Simulation summary

Formula	Space group	Case	Functional	Remark	Result
Bi2Se2S	R3m	Se on the S site (Se_S), under the most favorable growth conditions for the defect	r²SCAN+rVV10 with HSE06 band edges	further charges may be stable; Its formation energy is below zero at every Fermi level, so either the crystal takes up this defect in bulk, or a competing phase that would limit it isn't listed	E_form at the VBM (q = +4) -0.23 eV; E_form at the VBM (q = +3) 0.30 eV; E_form at the VBM (q = +2) 0.23 eV; E_form at the VBM (q = 0) -0.11 eV
Sc9Al3N2	P-3m1	-	r²SCAN	-	vibrational Helmholtz energy A_vib at 50 K 45 meV atom⁻¹; vibrational Helmholtz energy A_vib at 100 K 43 meV atom⁻¹; vibrational Helmholtz energy A_vib at 200 K 31 meV atom⁻¹; vibrational Helmholtz energy A_vib at 298 K 10 meV atom⁻¹; vibrational Helmholtz energy A_vib at 600 K -97 meV atom⁻¹; vibrational Helmholtz energy A_vib at 1000 K -296 meV atom⁻¹
BiPtTe	P3m1	-	r²SCAN+rVV10	-	⟨ε_2^inter⟩ (800–2500 nm) 25
PdS6Br2	P-1	uniaxial ε_[001] = +1%, ε_⊥ = 0	SOGGA11-X	-	calculated minimum direct energy gap 4.040 eV
CoAs2	P21/c	-	r²SCAN	-	mean Bader charge on cobalt atoms 0.14 e; mean Bader charge on arsenic atoms -0.07 e
AgInAs2Se6	P-31c	-	r²SCAN+rVV10	-	shortest As–Se bond length 2.31 Å; shortest In–Se bond length 2.78 Å; shortest Ag–Se bond length 2.89 Å
C16H12BrNO2	P-1	-	r²SCAN+rVV10	-	N 2p electron count per atom (filled states) 3.3; normalized first moment of the occupied N 2p projected density of states about the VBM -6.59 eV; Br 4p electron count per atom (filled states) 4.9; normalized first moment of the occupied Br 4p projected density of states about the VBM -3.62 eV
YTiCu5Pd	Pmm2	-	r²SCAN	-	enthalpy of formation -0.23 eV/atom
Hf3Au4Si2	P-62m	-	r²SCAN	-	V_zz(Hf) 5.05 ×10²¹ V/m²; unsigned quadrupole coupling constant (QCC) of Hf 412 MHz; highest NQR transition frequency for Hf 83.4 MHz; quadrupole asymmetry parameter for silicon 0.00
La3CuO6	P2/m	-	SevenNet-0+D3(BJ) (machine-learned potential)	-	softest optical mode frequency at q = 0 (negative if unstable) 88.60 cm-1
KAgPu2S4	Cmcm	-	r²SCAN	-	maximum spin moment within an atomic sphere 4.74 Bohr magnetons; total energy of the lowest non-AM ordering minus that of the lowest AM ordering -6.6 meV per magnetic atom
Sc2Ni2Zn	C2/c	-	r²SCAN	-	NN Ni–Ni separation 2.31 Å; shortest Ni–Zn bond length 2.45 Å; shortest Sc–Ni bond length 2.63 Å